First-principles data

r²SCAN with HSE06 band edges predicts that a C substitutional on O in O$_{14}$P$_{5}$Sb (Pnma) (site 8d at 0.12 0.5 0.68) has a N$_{unpaired}$ (q = +2) of 0.00, a N$_{unpaired}$ (q = +1) of 1, a N$_{unpaired}$ (q = 0) of 0.00, a N$_{unpaired}$ (q = -1) of 1 and a N$_{unpaired}$ (q = -2) of 0.00.
r²SCAN+rVV10 with HSE06 band edges gives Ag on In's site in AgIn2PSe2 (I-4m2) (remark: further charges may be stable) a N$_{unpaired}$ (q = 0) of 2, a N$_{unpaired}$ (q = -1) of 1 and a N$_{unpaired}$ (q = -2) of 0.00.
r²SCAN with HSE06 band edges predicts that a Co substitutional on Sc in CaS$_{4}$Sc$_{2}$ (Pnma) (site 4c at 0.09 0.25 0.9) has a N$_{unpaired}$ (q = +1) of 1, a N$_{unpaired}$ (q = 0) of 0.00, a N$_{unpaired}$ (q = -1) of 3 and a N$_{unpaired}$ (q = -2) of 2.
r²SCAN with HSE06 band edges gives V on Ir's site in Ir2S3 (Pbcn) a N$_{unpaired}$ (q = +1) of 1, a N$_{unpaired}$ (q = 0) of 2 and a N$_{unpaired}$ (q = -1) of 3.
r²SCAN+rVV10 with HSE06 band edges gives the Ag self-interstitial in chalcopyrite AgAlTe$_{2}$ a N$_{unpaired}$ (q = +1) of 0.00, a N$_{unpaired}$ (q = 0) of 1 and a N$_{unpaired}$ (q = -1) of 0.00.
r²SCAN with HSE06 band edges gives a vacancy on the O sublattice in R-Nb$_{2}$O$_{5}$ (site 4i at 0.15 0 0.51) (remark: further charges may be stable) a N$_{unpaired}$ (q = +2) of 0.00 and a N$_{unpaired}$ (q = +1) of 1.
r²SCAN with HSE06 band edges predicts that antisite Li on the Be sublattice in BeLiN (P2$_{1}$/c) has a N$_{unpaired}$ (q = +1) of 2, a N$_{unpaired}$ (q = 0) of 1 and a N$_{unpaired}$ (q = -1) of 0.00.
r²SCAN with HSE06 band edges gives a La substitutional on Th in F$_{6}$Rb$_{2}$Th (P-62m) a N$_{unpaired}$ (q = +1) of 0.00, a N$_{unpaired}$ (q = 0) of 1 and a N$_{unpaired}$ (q = -1) of 0.00.
r²SCAN with HSE06 band edges gives the S self-interstitial in ordered AgTe$_{0.5}$S$_{1.5}$ (Cc) a N$_{unpaired}$ (q = +2) of 0.00, a N$_{unpaired}$ (q = +1) of 1, a N$_{unpaired}$ (q = 0) of 0.00, a N$_{unpaired}$ (q = -1) of 1 and a N$_{unpaired}$ (q = -2) of 0.00.
r²SCAN+rVV10 with HSE06 band edges predicts that a Mn substitutional on In in InNa$_{3}$Se$_{6}$Tm$_{2}$ (C2/m) has a N$_{unpaired}$ (q = +1) of 3, a N$_{unpaired}$ (q = 0) of 4 and a N$_{unpaired}$ (q = -1) of 5.
r²SCAN+rVV10 with HSE06 band edges predicts that a Br substitutional on Se in Mg$_{2}$P$_{2}$Se$_{6}$ (R-3) has a N$_{unpaired}$ (q = +1) of 0.00, a N$_{unpaired}$ (q = 0) of 1 and a N$_{unpaired}$ (q = -1) of 0.00.
r²SCAN with HSE06 band edges gives a vacancy on the P sublattice in ordered BeGe$_{0.5}$Si$_{0.5}$P$_{2}$ (I-4) a N$_{unpaired}$ (q = +1) of 0.00, a N$_{unpaired}$ (q = 0) of 1 and a N$_{unpaired}$ (q = -1) of 0.00.
r²SCAN with HSE06 band edges predicts that a Sc substitutional on Mg in Al$_{2}$MgO$_{4}$ spinel (remark: further charges may be stable) has a N$_{unpaired}$ (q = +1) of 0.00 and a N$_{unpaired}$ (q = 0) of 1.
r²SCAN+rVV10 with HSE06 band edges gives an O substitutional on P in ZB InP a N$_{unpaired}$ (q = +1) of 0.00, a N$_{unpaired}$ (q = 0) of 1 and a N$_{unpaired}$ (q = -1) of 0.00.
r²SCAN+rVV10 with HSE06 band edges predicts that a C substitutional on O in N$_{2}$O$_{2}$Pt (R-3m) (remark: further charges may be stable) has a N$_{unpaired}$ (q = 0) of 0.00 and a N$_{unpaired}$ (q = -1) of 1.
r²SCAN+rVV10 with HSE06 band edges gives interstitial H in WS2 (P-6m2) a N$_{unpaired}$ (q = +1) of 0.00, a N$_{unpaired}$ (q = 0) of 1 and a N$_{unpaired}$ (q = -1) of 0.00.
r²SCAN with HSE06 band edges gives a vacancy on the As sublattice in As$_{2}$O$_{7}$Zn$_{2}$ (C2/c) (site 8f at 0.1 0.0 0.31) a N$_{unpaired}$ (q = -4) of 1.
r²SCAN with HSE06 band edges predicts that interstitial Ca in K2NiF4-type Ca2SiO4 (I4/mmm) (remark: further charges may be stable) has a N$_{unpaired}$ (q = +2) of 0.00, a N$_{unpaired}$ (q = +1) of 1 and a N$_{unpaired}$ (q = 0) of 0.00.
r²SCAN with HSE06 band edges predicts that interstitial Si in α-SrSiO3 (C2/c) (remark: further charges may be stable) has a N$_{unpaired}$ (q = +4) of 0.00, a N$_{unpaired}$ (q = +2) of 0.00, a N$_{unpaired}$ (q = +1) of 1 and a N$_{unpaired}$ (q = 0) of 0.00.
r²SCAN+rVV10 with HSE06 band edges gives a Mg substitutional on In in Ba$_{4}$In$_{2}$Se$_{5}$Te$_{2}$ (P4/mbm) (remark: further charges may be stable) a N$_{unpaired}$ (q = 0) of 1 and a N$_{unpaired}$ (q = -1) of 0.00.
r²SCAN with HSE06 band edges gives an interstitial Pt atom in O$_{2}$Zr (P4$_{2}$/nmc) (remark: further charges may be stable) a N$_{unpaired}$ (q = +5) of 1, a N$_{unpaired}$ (q = +4) of 0.00, a N$_{unpaired}$ (q = +2) of 0.00 and a N$_{unpaired}$ (q = 0) of 0.00.
r²SCAN with HSE06 band edges gives antisite Cu on the In sublattice in CuInO$_{8}$W$_{2}$ (C2/c) (remark: further charges may be stable) a N$_{unpaired}$ (q = -1) of 1 and a N$_{unpaired}$ (q = -2) of 0.00.
r²SCAN+rVV10 with HSE06 band edges predicts that a Pb substitutional on Tl in LuTe$_{2}$Tl (R-3m) (remark: further charges may be stable) has a N$_{unpaired}$ (q = +1) of 0.00 and a N$_{unpaired}$ (q = 0) of 1.
r²SCAN with HSE06 band edges gives a vacancy on the F sublattice in FNaO$_{4}$PY (C2/m) (remark: further charges may be stable) a N$_{unpaired}$ (q = +1) of 0.00, a N$_{unpaired}$ (q = 0) of 1 and a N$_{unpaired}$ (q = -1) of 0.00.